Crystal & Symmetry & Case & Theory & Cutoff frequency for 50% of the phonon heat transport [cm⁻¹] & Cutoff frequency for 90% of the phonon heat transport [cm⁻¹] \\
\hline
ZnNiAlO$_4$ & C2/c, #15 & calculated at 300 K & r2SCAN+U & 87 & 232 \\